Task: estimate the r²SCAN result for TiAl3-type VPt3 (remark: other calculations of this phase find no net moment).
Answer: total spin moment 1.04 μB/formula unit

Task: estimate the HSE06 result for CaSc2F8 (C222).
Answer: net magnetic moment 0.00 μB/formula unit

Task: estimate the PBE+U result for La3Fe5SnO14 (P321) (remark: another spin order may be lower).
Answer: net moment per formula unit 4.99 μB

Q: What does r2SCAN+U give for Cu4Co3RhO8 (R-3m)?
A: The net magnetic moment is 0.00 μB per formula unit.

Task: estimate the r²SCAN result for LuAu (Pnma).
Answer: net moment 0.00 μB/formula unit

Task: estimate the WC result for CrCu4 (I4/m) (remark: another spin order may be lower).
Answer: total magnetic moment 3.24 μB/formula unit

Task: estimate the LDA result for NiAg (Pm-3m).
Answer: magnetic moment per formula unit 0.14 μB

Q: What does r²SCAN give for IrNi6Ag (P4/mmm) (remark: another spin order may be lower)?
A: The magnetic moment is 5.45 μB per formula unit.

Q: What does PBE give for Ni3Cu (I4/mmm)?
A: The net magnetic moment is 1.55 μB/formula unit.

Task: estimate the PBEsol result for TiTa3O8 (P2/m) (remark: another spin order may be lower).
Answer: magnetic moment 0.54 μB per formula unit

Q: What does r2SCANh give for K2PdF4 (potassium tetrafluoropalladate(II)) (C2/m)?
A: The net magnetic moment per formula unit is 0.00 μB.

Q: What does r2SCAN+D4 give for Ga2Se5 (I4/m)?
A: The net magnetic moment per formula unit is 0.00 μB.

Q: What does PBE+U give for CdCr3Ni8O16 (P-4m2) (remark: another spin order may be lower)?
A: The magnetic moment is 19.99 μB per formula unit.

Task: estimate the r2SCAN0 result for Tm2ZrO5 (C2/m) (remark: 4f moments left out).
Answer: total spin moment 0.00 μB per formula unit

Q: What does r²SCAN give for Fe3Ni3H2 (Cmmm)?
A: The magnetic moment per formula unit is 10.2 μB.

Task: estimate the r²SCAN result for LaScCCl2 (P2_1/m).
Answer: total spin moment 0.00 μB/formula unit

Task: estimate the HSEsol result for HfVO4 (I41md).
Answer: total spin moment 1.00 μB per formula unit

Task: estimate the SCAN+rVV10 result for NdAlH6 (R-3m) (remark: other calculations of this phase find no net moment).
Answer: net magnetic moment 3.00 μB/formula unit

Q: What does r²SCAN give for NbReF8 (Cmmm)?
A: The magnetic moment per formula unit is 0.00 μB.

Task: estimate the r²SCAN result for Y2Zr3Si4 (P2_1/c).
Answer: total spin moment 0.00 μB/formula unit

Task: estimate the r2SCAN+rVV10 result for AgHgSI (P2_12_12_1).
Answer: net magnetic moment 0.00 μB/formula unit

Q: What does r²SCAN give for MnNb3S6 (P6322)?
A: The net magnetic moment is 4.31 μB per formula unit.

Q: What does r²SCAN give for La5Ge2Sb (I4/mcm)?
A: The magnetic moment per formula unit is 3.63 μB.

Task: estimate the HSE06 result for CrCoPt2 (P4/mmm).
Answer: net magnetic moment per formula unit 6.11 μB

Q: What does r2SCAN+U give for Fe21Al9O40 (C2)?
A: The total magnetic moment is 85.00 μB per formula unit.

Q: What does r2SCAN+U give for Ca3Ni2Si4O14 (C2/c)?
A: The net magnetic moment is 2.00 μB/formula unit.

Task: estimate the r²SCAN result for NaPbBiTe3 (Imm2).
Answer: total magnetic moment 0.00 μB/formula unit

Q: What does HSE06 give for Ag2MnGaSe4 (Ama2) (remark: another spin order may be lower)?
A: The total spin moment is 4.10 μB/formula unit.

Task: estimate the r²SCAN result for rocksalt thorium nitride (Fm-3m).
Answer: total spin moment 0.00 μB/formula unit

Task: estimate the PBE result for BaCa2FeTe4I (I4/mcm).
Answer: total spin moment 0.00 μB per formula unit

Task: estimate the r2SCAN+rVV10 result for MgGeTeO6 (P-31c).
Answer: total magnetic moment per formula unit 0.00 μB

Task: estimate the r²SCAN result for BeHgGe2P4 (I-4).
Answer: net moment per formula unit 0.00 μB